Simulation summary

Zr₈Si (I4/mmm) by PET-OMat-S (machine-learned potential) => volume of the unit cell 390.9 Å³, number of atoms in the cell 18
Pb₂Bi₂S₇ (Imma) by MACE-MPA-0 (machine-learned potential) => cell volume V 1188 Å³, number of formula units Z 4, volume per atom 27.01 Å³
B₄N₃Sb (P6̄m2) by RPBE+D3 => unit cell volume 105.9 Å³, number of atoms in the cell 8
rock-salt tin(II) selenide by SevenNet-l3i5 (machine-learned potential) => conventional cell volume 222.7 Å³, number of atoms in the cell 8
Ge₃Ga₃Sb₃SeS₂ (P31m) by PBEsol+D3(BJ) (remark: doubtful: it relaxed to a cell whose proportions differ from the given one's by over 8%) => cell volume (12 atoms) 289.2 Å³, volume per atom 24.10 Å³
Pt₂NiGe (Fmmm) by GGA-PBEsol => volume of the conventional unit cell (32 atoms) 437.6 Å³
Cr2CN (Pmma) by GGA-PBEsol => cell volume 63.71 Å³, number of formula units Z 2
Zr₃Te₂ (I4/mmm) by rVV10 => cell volume V 263.8 Å³, number of formula units Z 2, volume per atom 26.38 Å³
La2TiAu4O2 (Pnma) by r²SCAN => volume of the unit cell 709.6 Å³, number of atoms in the cell 36, volume per atom 19.71 Å³
lead zirconate titanate 50/50 (Amm2) by GGA-PBE => unit cell volume (20 atoms) 282.8 Å³
TiPt₈ (I4/mmm) by GFN1-xTB (tight binding) => cell volume (Z = 2) 303.2 Å³
CoCuSn8 (C222) by SevenNet-l3i5 (machine-learned potential) => unit cell volume 474.9 Å³, number of formula units Z 2, volume per atom 23.75 Å³
In3GaSb4 (R3m) by PET-OMat-S (machine-learned potential) => volume of the conventional unit cell (hexagonal axes) 839.3 Å³, number of formula units Z 3
Mg3Ir2RuIn3 (P-62m) by MS-PBEl => unit cell volume (9 atoms) 157.5 Å³
BaBS₃ (P1) by r2SCAN+rVV10 => cell volume 250.4 Å³, number of formula units Z 2
PbGe₃Br₈ (R3̄m) by r2SCAN+rVV10 => unit cell volume (hexagonal axes, Z = 3) 1110 Å³, volume per atom 30.83 Å³
LuMgNi₂B₈ (Amm2) by r²SCAN => unit cell volume 214.6 Å³, number of atoms in the cell 24
CdZnO₂ (R3̄m) by GGA-PBEsol => volume of the unit cell (hexagonal axes) 136.1 Å³, number of formula units Z 3, volume per atom 11.34 Å³
GeSi₈C₉ (Imm2) by r²SCAN => unit-cell volume (36 atoms) 378.0 Å³, volume per atom 10.50 Å³
WMo3S6Se2 (Cm) by GFN1-xTB (tight binding) (remark: doubtful: it relaxed to a cell whose proportions differ from the given one's by over 8%) => volume of the conventional unit cell 432.2 Å³, number of atoms in the cell 24, volume per atom 18.01 Å³
elpasolite caesium lithium yttrium chloride by GGA-PBE => cell volume 1197 Å³, number of atoms in the cell 40, volume per atom 29.92 Å³
Ba₂CrO₃ (Immm) by r2SCAN+U => volume of the conventional unit cell (12 atoms) 208.6 Å³
CsNi₂₇Ge₉Te₁₈ (R3m) by r2SCAN+rVV10 => volume of the conventional unit cell (hexagonal axes) 3741 Å³, number of atoms in the cell 165
mercury oxide (I4/m) by mBEEF (remark: doubtful: it relaxed to a cell whose proportions differ from the given one's by over 8%) => unit-cell volume 342.0 Å³, number of formula units Z 8
BiCd₁₅Se₁₆ (Im3̄m) by B3LYP => cell volume V (Z = 2) 1580 Å³
V₆InGa (Pm3̄) by r²SCAN => unit cell volume 119.9 Å³, number of formula units Z 1
tetradymite (Bi₂Te₂S) (R3̄m) by r2SCAN+rVV10 => cell volume (hexagonal axes) 478.9 Å³, number of formula units Z 3
titanium(II) bromide (Fm3̄m) by MACE-MPA-0 (machine-learned potential) => unit cell volume (Z = 4) 296.4 Å³
WSnS₄ (Imma) by PET-OMAD-S (machine-learned potential) => volume of the unit cell 532.2 Å³, number of atoms in the cell 24, volume per atom 22.18 Å³
VTi₃C₃N (R3m) by GGA-PBEsol => unit cell volume (hexagonal axes, 24 atoms) 226.3 Å³
Pb₂SeTe (P4/mmm) by HSE => volume of the unit cell 128.3 Å³, number of formula units Z 1, volume per atom 32.08 Å³
Ba₂RhTaO₆ (Fm3̄m) by r²SCAN => cell volume (Z = 4) 531.6 Å³